DFT results

- ReTcO6 in Fm-3m, spin-orbit: if heavy: Ziman's formula (on r²SCAN's electron-phonon coupling, with PBEsol's spin-orbit correction) temperature coefficient of resistivity (TCR) due to electron-phonon scattering at 300 K 0.530 % per K